{"compound": "Y2ScN3", "space_group": "P-3m1", "system": "electrons", "method": "HSE06 with spin–orbit coupling", "900 K Seebeck coefficient when doped to 1e+18 carriers per cubic centimeter [uV/K]": -567, "900 K Seebeck coefficient when doped to 1e+19 carriers per cubic centimeter [uV/K]": -393, "900 K Seebeck coefficient when doped to 1e+20 carriers per cubic centimeter [uV/K]": -204, "900 K Seebeck coefficient when doped to 1e+21 carriers per cubic centimeter [uV/K]": -67}
{"compound": "H2 Si1", "space_group": "P2₁/m, monoclinic", "method": "r2SCAN+rVV10 shifted to the HSE06 gap", "n (λ = 589 nm, E at 34° to a)": 1.89, "589 nm refractive index for polarization 41° off the c-axis": 2.04, "nb(589 nm)": 2.05}
{"compound": "Ir4 Pd3 V1", "space_group": "I4/mmm, tetragonal", "system": "on the lattice of VIr4Ni3", "method": "PET-OMat-S (machine-learned potential)", "Hill shear modulus [GPa]": 196.9, "VRH-averaged elastic modulus E [GPa]": 516.6, "C11 [GPa]": 642.5, "C12 [GPa]": 324.7, "C13 [GPa]": 387.9, "C33 [GPa]": 640.3}
{"compound": "Hg2 Te3 Zn1(112̄0)", "space_group": "P3m1, trigonal", "system": "4.5 Å film", "method": "LDA", "remark": "doubtful: it includes the strain energy of another functional's geometry", "surface energy per unit area [J m⁻²]": 0.24}
{"compound": "MgVO3", "space_group": "Cmcm", "method": "r2SCAN+DMFT on the frontier bands at 600 K, paramagnetic", "paramagnetic band gap from DMFT on the frontier bands [eV]": 4.2, "long-lived μ_loc (DMFT, frontier bands) [Bohr magnetons]": 1}
{"compound": "Mo–Si metallic glass (63 at.% Mo and 37 at.% Si)", "method": "r²SCAN", "remark": "a learned potential made the glass", "mass per unit volume [g cm⁻³]": 7.986, "mean coordination number": 12.3, "avg. bond length [Å]": 2.778, "formation energy per atom [eV per atom]": -0.110}
{"compound": "Ho2Mo2C3", "space_group": "C2/m", "system": "holes", "method": "r2SCAN with spin–orbit coupling", "remark": "The undoped crystal's own electrons and holes change the coefficient by 10 μV/K or more up to 10²¹ per cm³ at 300 K, up to 10²¹ at 600 K and up to 10²¹ at 900 K, and the second set's often at heavier doping and lower temperature too. Those values, of which some even have their sign reversed, hang on the overlap, and on giving electrons and holes the same relaxation time. r2SCAN can close a real gap", "900 K Seebeck coefficient when doped to 1e+18 carriers per cubic centimeter [uV/K]": -15, "900 K Seebeck coefficient when doped to 1e+19 carriers per cubic centimeter [uV/K]": -15, "900 K Seebeck coefficient when doped to 1e+20 carriers per cubic centimeter [uV/K]": -15, "900 K Seebeck coefficient when doped to 1e+21 carriers per cubic centimeter [uV/K]": -9}
{"compound": "La1 Zn4", "space_group": "Cmcm, orthorhombic", "method": "r²SCAN", "superconducting energy gap [meV]": 0.17, "relative width of the superconducting gap distribution [%]": 28, "London penetration depth λL [nm]": 64, "coherence length [nm]": 360, "electronic heat capacity coefficient renormalised by electron-phonon coupling [mJ/(K² mol of formula units)]": 9.3, "total DOS at the Fermi level (both spins) [per eV per atom]": 0.51}